DFT results

Calculations on TiNa2S3 (#12) with r2SCAN yield an E_form of -1.50 eV per atom.